Computed values

Crystal & Symmetry & Case & Method & Result & measured \\
\hline
Mg-Y-Zn-Ga compound MgYZn$_2$Ga & I-4m2 & on the lattice of MgYZn2Pb & MACE-MPA-0 (machine-learned potential) & lowest zone-center optical phonon frequency (negative if imaginary) 63.90 1/cm & - \\
TlI-type tin(II) sulfide & - & (010) slab & r2SCAN+rVV10 & surface ionization potential 4.33 eV & SnS (Pnma): surface ionisation energy = 4.71 eV (single crystal, 300 K, XPS) \\
B2 CoAl & Pm-3m & - & r2SCAN+rVV10 & N(E) within ~0.4 eV of E$_F$ 0.456 states/eV per atom & - \\
Ti2N2O & Cmc21 & - & r²SCAN & calculated VBM–CBM gap 2.44 eV & - \\